hexagonal HfB2
functional: DFT (PBE)
298.15 K entropy: 42.90 J/(mol K)
experiment: standard entropy 10.2 cal/(mol K) (298 K)

CuRu (P-6m2)
functional: PET-OMAD-S (machine-learned potential)
298.15 K entropy: 66.66 J/(mol K)

VTa2N3 (P-6m2)
functional: DFT (PBEsol)
298.15 K entropy: 91.32 J/(mol K)

Al5Mo (P6322)
functional: DFT (PBEsol)
298.15 K entropy: 138.00 J/(mol K)